Computed values

DyCu₄Al₈ (#139); r2SCAN; rate of change of the top mode's frequency with pressure 5.9 cm-1/GPa; −∂ln ν/∂ln V for the topmost phonon mode 1.74; lowest Grüneisen parameter among modes from 50 cm-1 upward 1.33; B 114 GPa
orthorhombic Cs<sub>2</sub>CoVSe<sub>4</sub> (Fddd, No. 70); r2SCAN+rVV10; Cs-site V<sub>zz</sub> -1.83 ×10²¹ V/m²; EFG asymmetry (Cs) 0.67; Cs quadrupolar coupling magnitude 0.151 MHz; highest NQR transition frequency for Cs 0.031 MHz; Co-site V<sub>zz</sub> 7.29 ×10²¹ V/m²; EFG asymmetry (Co) 0.29
orthorhombic K<sub>2</sub>Li<sub>14</sub>Zr<sub>3</sub>O<sub>14</sub> (Immm, No. 71); r2SCAN; frequency ω of the strongest infrared-active mode 517 cm⁻¹; IR intensity of the most intense mode 4236 km/mol; total IR intensity 20224 km/mol; highest LO frequency of the IR-active modes 760 cm⁻¹
tetragonal Cd<sub>5</sub>S<sub>2</sub>SeTe<sub>2</sub> (I-4m2, No. 119); PET-OMat-S+D3(BJ) (machine-learned potential); G<sub>VRH</sub> 14.20 GPa; VRH Young's modulus 38.82 GPa; single-crystal elastic constant C11 74.41 GPa; single-crystal elastic constant C12 29.79 GPa; single-crystal elastic constant C13 42.90 GPa; single-crystal elastic constant C33 57.12 GPa
monoclinic Ca(BF<sub>4</sub>)F (C2/c, No. 15); r2SCAN; ⟨q<sub>Bader</sub>⟩(Ca) 1.72 e; ⟨q<sub>Bader</sub>⟩(B) 2.53 e; ⟨q<sub>Bader</sub>⟩(F) -0.85 e
orthorhombic Bi<sub>2</sub>TeO<sub>6</sub> (Cmce, No. 64); r2SCAN; heat of formation -1.27 eV/atom
triclinic KFe(NO<sub>3</sub>)(PO<sub>4</sub>) (P-1, No. 2); r2SCAN+U; Néel point 12 K; magnetic ordering temperature in the mean-field approximation 42 K; Weiss temperature θ<sub>W</sub> -57 K; magnon energy bandwidth 4.6 meV; highest magnon speed 2.9 km/s; minimum spin-wave velocity 0.33 km/s
tetragonal NaAlTe<sub>2</sub>(110) surface (I4/mcm, No. 140); r2SCAN (remark: may be polar); specific surface energy 0.68 J m-2
tetragonal Ag<sub>2</sub>ZnSiTe<sub>4</sub> (I-4, No. 82); r2SCAN+rVV10 (remark: without LO-TO splitting); ω<sub>max</sub>(Γ) 339 cm⁻¹
Ti2NiPd (Pm); r2SCAN; V/N 14.5 Å³/atom
monoclinic Ti<sub>2</sub>SbSe<sub>6</sub> (C2/m, No. 12); r2SCAN+rVV10; V/N 24.3 Å³/atom
rhombohedral Li<sub>2</sub>TlAsBr<sub>6</sub> (R-3, No. 148); PET-OMat-S (machine-learned potential); G<sub>VRH</sub> 7.04 GPa; VRH Young's modulus 18.03 GPa; single-crystal elastic constant C11 29.75 GPa; single-crystal elastic constant C12 9.68 GPa; single-crystal elastic constant C13 7.01 GPa; single-crystal elastic constant C33 19.48 GPa
monoclinic manganese metasilicate (MnSiO<sub>3</sub>) (C2/c, No. 15); HSE06; HSE06 birefringence at 193 nm 0.037; index of refraction at λ = 193 nm (HSE06) 1.94
monoclinic ZrSnSSe<sub>3</sub> (Pm, No. 6), free-standing 2D crystal, 2-layer-thick film; r2SCAN+D3(BJ) (remark: doubtful: differences from other cells or methods may come from unequal k-meshes, smearings or other settings); energy of cleavage 0.33 J m-2
tetragonal FeIrNi<sub>6</sub> (P4/mmm, No. 123); PBEsol+SOC; net magnetic moment μ 0.83 μB/atom
tetragonal cadmium diarsenide (CdAs<sub>2</sub>) (I4<sub>1</sub>22, No. 98); r2SCAN+rVV10; volumetric mass density 5.83 g/cm³; E<sub>hull</sub> (compound itself excluded from the hull) -25 meV atom⁻¹; E<sub>coh</sub> per atom 2.62 eV/atom [expt.: density = 5.64 g/cm³ (tetragonal)]
hexagonal Ca<sub>6</sub>GaN<sub>5</sub> (P6<sub>3</sub>/mcm, No. 193), silicon-on-gallium substitution, growth conditions most conducive to defect formation; r2SCAN with HSE06 band edges; formation energy with the Fermi level at midgap -0.45 eV
rock-salt lanthanum monoxide (Fm-3m, No. 225); r2SCAN; V/N 17.1 Å³/atom
triclinic C<sub>18</sub>H<sub>15</sub>BrF<sub>3</sub>NO (P1, No. 1); r2SCAN+rVV10; number of electrons in occupied 2p states per C atom 2.7; C 2p-band center vs. VBM (occupied states) -4.86 eV; number of electrons in occupied 1s states per H atom 0.7; H 1s-band center vs. VBM (occupied states) -5.74 eV; number of electrons in occupied 2p states per O atom 4.7; O 2p-band center vs. VBM (occupied states) -3.26 eV
AlTa2W5 (Pm); HSE06; calculated energy gap 0.00 eV
FePt2Zn (P4/mmm), (102) surface, ending in FePt2Zn over FePt2Zn; r2SCAN; specific surface energy 1.66 J m-2
monoclinic Hf<sub>2</sub>Zr<sub>3</sub>Se<sub>4</sub>Te<sub>6</sub> (Cm, No. 8), uniaxially strained by -4.5% along [100]; rev-vdW-DF2; density of states within about 0.4 eV of the Fermi energy 0.291 states/eV per atom; total energy per atom referenced to zero strain 11.53 meV atom⁻¹; stress along the uniaxial loading direction (positive for tension) -3.048 GPa
rhombohedral CdZnSeS (R3m, No. 160); r2SCAN; average electron effective mass 0.15 m_0
Rb2SnSi3O9 (P63/m), at 300 K; r2SCAN; κ<sub>L</sub> 2.5 W/m·K; phonon thermal conductivity of the isotopically pure crystal 2.5 W/m·K; lattice thermal conductivity κ<sub>L</sub> for 100 nm grains 1.9 W/m·K; lattice contribution to the thermal diffusivity 1.2 mm²/s; constant-volume heat capacity 2.00 MJ/(m³ K); specific-heat-weighted anharmonic phonon linewidth in percent of frequency 2.4
corundum-type Mg<sub>4</sub>Nb<sub>2</sub>O<sub>9</sub>, tungsten-on-niobium substitution; r2SCAN with HSE06 band edges; no. of unpaired e⁻ (charge +1) 0.00; no. of unpaired e⁻ (charge 0) 1; no. of unpaired e⁻ (charge -1) 0.00
tetragonal Ba<sub>2</sub>YO<sub>3</sub>F (P4/nmm, No. 129), valence-band holes; r2SCAN+SOC; thermopower at 300 K for a doping level of 1e+18 cm⁻³ 604 μV K⁻¹; thermopower at 300 K for a doping level of 1e+19 cm⁻³ 407 μV K⁻¹; thermopower at 300 K for a doping level of 1e+20 cm⁻³ 220 μV K⁻¹; thermopower at 300 K for a doping level of 1e+21 cm⁻³ 95 μV K⁻¹
orthorhombic K<sub>2</sub>CdPb(100) surface (Cmcm, No. 63), top layer K, then CdPb; r2SCAN; calculated E<sub>gap</sub> at the surface 0.12 eV
monoclinic Sc<sub>3</sub>BiSb<sub>2</sub> (C2/c, No. 15); r2SCAN+rVV10; unscreened Drude plasma frequency ħω_p 2.66 eV; lowest plasmon excitation energy 15.57 eV; fraction of incident sunlight absorbed by an opaque specimen 55 %; T<sub>vis</sub> of a 10 nm film 27 %; hyperbolic spectral bandwidth Δ(ħω) 0.00 eV; average interband ε₂ between 800 and 2500 nm 12
tetragonal SrSc<sub>4</sub>Pd<sub>5</sub> (P4/mmm, No. 123); r2SCAN; dip position in the reflection spectrum 390 nm; reflectivity at the dip 25 %
tetragonal TaPd<sub>3</sub>Pt<sub>4</sub> (I4/mmm, No. 139); r2SCAN; heat of formation -0.44 eV/atom
ZrSeTe (I212121); GW (G0W0 from HSE06); calculated lowest direct bandgap 2.644 eV; median photon energy of the optical transitions 5.063 eV
cubic Y<sub>3</sub>InC (Pm-3m, No. 221); r2SCAN+SOC (remark: The undoped crystal's own electrons and holes change the coefficient by 10 μV/K or more up to 10²⁰ per cm³ at 300 K, up to 10²⁰ at 600 K and up to 10²¹ at 900 K, and the second set's often at heavier doping and lower temperature too. Those values, of which some even have their sign reversed, hang on the overlap, and on giving electrons and holes the same relaxation time. r2SCAN can close a real gap. HSE06 gives these bands no gap); n<sub>i</sub>(300 K) 6.5e+19 cm⁻³; n<sub>i</sub>(600 K) 1.2e+20 cm⁻³; n<sub>i</sub>(900 K) 2.2e+20 cm⁻³